DFT results

According to PBEsol, NiAs-type TiS has a minimum optical phonon frequency ω_min at the Γ point (imaginary modes negative) of 255.4 1/cm, a direction-averaged CLTE at room temperature of 9.857 ×10⁻⁶ K⁻¹, a CTE perpendicular to c at room temperature of 13.45 ×10⁻⁶ K⁻¹, a c-axis coefficient of thermal expansion (CTE) at room temperature of 2.679 ×10⁻⁶ K⁻¹, an average Grüneisen parameter at room temperature of 1.761 and a constant-pressure heat capacity at room temperature of 44.40 J/(mol K). Experiment gives it a heat capacity of 48.1 J/(mol K) (298.15 K).